DFT results

## LaPd₂P₂ (I4/mmm)
r2SCAN results
energy above the convex hull: 17 meV/atom
cohesive energy: 4.87 eV atom⁻¹
DOS(EF): 0.29 per eV per atom
band value of the electronic specific heat coefficient: 3.40 mJ/(mol K²)
mass density: 7.79 g/cc

## NbRuNiCu (Pmmm)
PBEsol results
lowest q = 0 optical phonon frequency ν_opt (minus sign if imaginary): 163.3 cm^-1
orientation-averaged linear thermal expansion coefficient αL(300 K): 8.500 10⁻⁶/K
Grüneisen coefficient at a temperature of 300 K: 1.989
isobaric heat capacity at 300 K: 95.48 J/(mol K)
298.15 K entropy: 119.16 J/(mol K)